First-principles data

Task: estimate the r²SCAN result for Sc<sub>2</sub>Ni<sub>4</sub>ZnGe<sub>3</sub> [P-4m2, no. 115].
Answer: volume 14.7 Å³/atom

Q: What does r²SCAN give for ZnInAl<sub>3</sub> [Cm, no. 8]?
A: The volume is 19.3 Å³/atom.